Calculated properties

## Zn₄GaSn (space group #47)
DFT-PBEsol results
lowest optical phonon frequency at Γ (imaginary shown as negative): 33.86 cm⁻¹

## C₁₀H₆Te₂ (space group #2)
r2SCAN+rVV10 results
E_above_hull: 300 meV per atom
cohesive energy (E_coh): 5.15 eV atom⁻¹
mass density: 2.82 g/cm3
formation energy per atom including spin-orbit coupling: 0.195 eV atom⁻¹

## MnNiCuAl (space group #216)
DFT (r2SCAN) results
ε_2^inter(0.5 eV): 20
ε_2^inter(0.75 eV): 12
ε_2^inter(1 eV): 15
ε_2^inter(1.25 eV): 15
ε_2^inter(1.5 eV): 7.5
ε_2^inter(2 eV): 9.9

## BaGdNiFeO₅ (space group #99)
r2SCAN+U results
electron effective mass for density of states calculations: 1.0 m₀
effective density of states for electrons at T = 300 K: 2.7e+19 cm^-3
energy distance to the next-lowest conduction band with the same spin orientation: 0.46 eV
hole effective mass: 1.1 m₀
density-of-states mass m_d* for holes: 2.8 m₀
effective density of states at the valence band edge at 300 K: 1.2e+20 cm^-3

## RhNiCu₄(110) surface (space group #123), 5.4 Å film
DFT (r2SCAN) results
net magnetic moment μ: 0.24 μB/atom

## DyBi₂O₄I (space group #123), V_I
DD-RSH-CAM results
remark: 4f levels left out
(+/0) CTL above the VBM: 2.60 eV
(+/0) CTL below the CBM: 0.00 eV

## Gd₂W₂O₉ (space group #2), at 600 K
DFT (r2SCAN) results
50% thermal conductivity accumulation frequency at 100 nm grain size: 50 cm⁻¹
90% thermal conductivity accumulation frequency at 100 nm grain size: 378 cm⁻¹

## Pa2CoC2 (space group I4/mmm)
DFT (r2SCAN) results
orbital-resolved DOS at E_F for Pa 6d (eV⁻¹ per Pa atom): 0.31
orbital-resolved DOS at E_F for Pa 5f (eV⁻¹ per Pa atom): 0.59
orbital-resolved DOS at E_F for Co 3d (eV⁻¹ per Co atom): 0.27
orbital-resolved DOS at E_F for C 2p (eV⁻¹ per C atom): 0.15